Simulation summary

With r2SCAN+rVV10, we obtain for SiPSe in No. 5 a magnetic moment of 0.00 μB per formula unit.

With mBEEF, we obtain for NpTe2 in P4/nmm a net moment per formula unit of 4.03 μB.

With DFT-HSE06, we obtain for U4Ir4TlIn in No. 83 (remark: another spin order may be lower) a total magnetic moment of 8.37 μB/formula unit.

Calculations on RaUS3 in No. 62 with r2SCAN+rVV10 yield a total magnetic moment of 2.0 μB per formula unit.

With DFT-PBE, we obtain for RhCo3 in No. 25 a total spin moment of 5.69 μB/formula unit.

Calculations on FeCo2Ir2ZnGa2 in No. 99 with optB88-vdW (remark: another spin order may be lower) yield a total spin moment of 4.68 μB per formula unit.

Calculations on CeNiSb2 in P4/nmm with r2SCAN+rVV10 yield a magnetic moment of 0.00 μB/formula unit.

Calculations on Gd2Cl3 in C2/m with r2SCAN+rVV10 yield a total magnetic moment of 0.00 μB/formula unit.

With r2SCAN+rVV10, we obtain for BaGa2Te4 in Cccm a net moment of 0.00 μB/formula unit.

With DFT-HSE06, we obtain for CoFe3O6 in No. 146 a net magnetic moment of 5.0 μB per formula unit.

Calculations on K3Cr2P3S12 in No. 14 with PBE+D3 (remark: it relaxed far from the starting structure; in its own antiferromagnetic order) yield a net moment m per formula unit of 0.00 μ_B.

With DFT-r2SCAN, we obtain for LuNiGa5 in No. 123 a net magnetic moment of 0.00 μB/formula unit.

Calculations on Rh3Sn in No. 221 with DFT-r2SCAN yield a net magnetic moment of 0.00 μB per formula unit.

With r2SCAN+D4, we obtain for Sb4TeS2 in No. 166 a magnetic moment of 0.00 μB per formula unit.

With DFT (LDA), we obtain for WCo3 in No. 123 (remark: another spin order may be lower) a total spin moment of 3.23 μB per formula unit.

Calculations on Pb2BiF7 in No. 44 with DFT-r2SCAN yield a net moment per formula unit of 0.00 μB.